Computed values

MgPtPd2 [P4/mmm], -1% biaxial strain in the (001) plane / HSE12s / frequency of the lowest Γ-point optical mode (negative values denote imaginary frequencies) 124.6 1/cm
Cu₃Pt₂Rh₂ [C2/m, no. 12] / PET-OMat-S (machine-learned potential) / frequency of the lowest Γ-point optical mode (negative values denote imaginary frequencies) 99.35 1/cm
Al2In2PAsSb2 [Fmm2], +2% uniaxial strain along [100] / r2SCAN meta-GGA / frequency of the lowest Γ-point optical mode (negative values denote imaginary frequencies) 64.47 1/cm
In₃BP₃As [Amm2, no. 38] / GFN1-xTB (tight binding) / frequency of the lowest Γ-point optical mode (negative values denote imaginary frequencies) 23.96 1/cm
Pd₄Ta [I4/m, no. 87] / HSE06 hybrid DFT / frequency of the lowest Γ-point optical mode (negative values denote imaginary frequencies) 105.2 1/cm
ordered Mg₀.₇₅Zn₀.₂₅Au [P4/mmm, no. 123] / DFT (PBEsol) / frequency of the lowest Γ-point optical mode (negative values denote imaginary frequencies) 48.65 1/cm / phonon-limited in-plane resistivity ρab at room temperature 7.109 μΩ cm / phonon resistivity ρph parallel to c at room temperature 9.444 μΩ cm / electron-phonon coupling constant λ 0.424 / 300 K electron mean free path 13.25 nm
SnThRbCsS₄ [P2/m, no. 10] / MACE-MPA-0 (machine-learned potential) / frequency of the lowest Γ-point optical mode (negative values denote imaginary frequencies) 21.66 1/cm
Ti₂VSiC₄ [P3m1, no. 156], -1.5% [112̄0] uniaxial strain / GFN1-xTB (tight binding) / frequency of the lowest Γ-point optical mode (negative values denote imaginary frequencies) 73.26 1/cm
Co₈Ti [I4/mmm, no. 139] / MEAM (force field) / frequency of the lowest Γ-point optical mode (negative values denote imaginary frequencies) 138.9 1/cm
PtSrGe₃ [I4mm, no. 107], +2.4% [001] uniaxial strain / PET-MAD-S 1.6 (machine-learned potential) / frequency of the lowest Γ-point optical mode (negative values denote imaginary frequencies) 84.51 1/cm
ordered LiIn₀.₅Al₀.₅Se₀.₅S₁.₅ [P1, no. 1], (001) in-plane biaxial strain of +1.6% / DFT (PBEsol) / frequency of the lowest Γ-point optical mode (negative values denote imaginary frequencies) 84.16 1/cm
GeSiC₃ [R3̄m, no. 166] / rVV10 / frequency of the lowest Γ-point optical mode (negative values denote imaginary frequencies) 109.2 1/cm
PbSn₂Si [I4̄2d, no. 122], +2% [110] uniaxial strain / r2SCAN meta-GGA / frequency of the lowest Γ-point optical mode (negative values denote imaginary frequencies) 34.94 1/cm
boron(III) chloride (BCl₃) [P6₃/m, no. 176], P = 4 GPa / HSE06+D3 / frequency of the lowest Γ-point optical mode (negative values denote imaginary frequencies) 63.60 1/cm
AlGa₄As₃N₂ [C2, no. 5], P = 8 GPa / PET-OMAD-S (machine-learned potential) / frequency of the lowest Γ-point optical mode (negative values denote imaginary frequencies) 103.1 1/cm
LaPdSi [P-6m2] / HSE06 hybrid DFT / frequency of the lowest Γ-point optical mode (negative values denote imaginary frequencies) 99.66 1/cm
LiZrPdGa [F-43m] / DFT (PBEsol) / frequency of the lowest Γ-point optical mode (negative values denote imaginary frequencies) 167.7 1/cm / extraordinary minus ordinary refractive index 0.000
ordered Hg₀.₄Zn₀.₆S₀.₆Se₀.₄ [R3m, no. 160] / Stillinger-Weber (force field) / frequency of the lowest Γ-point optical mode (negative values denote imaginary frequencies) 33.08 1/cm
AlLu₂Si₂ [Immm, no. 71] / HSE06 hybrid DFT / frequency of the lowest Γ-point optical mode (negative values denote imaginary frequencies) 97.39 1/cm
V2WTi [Fm-3m], at 3 GPa / SG4 / frequency of the lowest Γ-point optical mode (negative values denote imaginary frequencies) 188.7 1/cm
Y2ZnPt3 [R-3m], on the lattice of Y2ZnNi3 / PET-OMat-S (machine-learned potential) / frequency of the lowest Γ-point optical mode (negative values denote imaginary frequencies) 46.45 1/cm
Al₅PtCo₂Ag₂ [C2/m, no. 12] / PET-OMat-S (machine-learned potential) / frequency of the lowest Γ-point optical mode (negative values denote imaginary frequencies) 56.34 1/cm
HfPSe [Immm, no. 71] / DFT (PBEsol) / frequency of the lowest Γ-point optical mode (negative values denote imaginary frequencies) 96.95 1/cm
Sc₂Ge₂Se₇ [C2/m, no. 12] / MACE-MPA-0 (machine-learned potential) / frequency of the lowest Γ-point optical mode (negative values denote imaginary frequencies) -122.1 1/cm
Zr3In3Al2 [P-62m] / SevenNet-l3i5 (machine-learned potential) (remark: doubtful: it relaxed to a cell whose proportions differ from the given one's by over 8%) / frequency of the lowest Γ-point optical mode (negative values denote imaginary frequencies) 87.73 1/cm
NbB₄ [P6₃/mmc, no. 194] / HSE06 hybrid DFT / frequency of the lowest Γ-point optical mode (negative values denote imaginary frequencies) 139.5 1/cm
ReRbCl₆ [R3̄, no. 148], +1% (101̄0) biaxial strain, out-of-plane dimension fixed / SevenNet-0 (machine-learned potential) / frequency of the lowest Γ-point optical mode (negative values denote imaginary frequencies) 23.12 1/cm
ordered Hg₀.₇₅Zn₀.₂₅S₀.₂₅Te₀.₇₅ [R3m, no. 160] / Stillinger-Weber (force field) / frequency of the lowest Γ-point optical mode (negative values denote imaginary frequencies) 27.49 1/cm
ordered ScIn₀.₅Ga₀.₅O₃ [P3̄m1, no. 164], ε = -3% along [0001], all other strain components zero / MACE-MPA-0 (machine-learned potential) / frequency of the lowest Γ-point optical mode (negative values denote imaginary frequencies) 53.28 1/cm
BiMoN3 [Cmcm], -3% biaxial strain in the (001) plane / PET-OMat-S (machine-learned potential) / frequency of the lowest Γ-point optical mode (negative values denote imaginary frequencies) 66.15 1/cm
AuRhPt₂Ba₂B₄ [C222, no. 21] / PET-OMat-S (machine-learned potential) / frequency of the lowest Γ-point optical mode (negative values denote imaginary frequencies) 42.36 1/cm
NbNiSn [F-43m], at 1.5 GPa / r2SCAN meta-GGA / frequency of the lowest Γ-point optical mode (negative values denote imaginary frequencies) 196.1 1/cm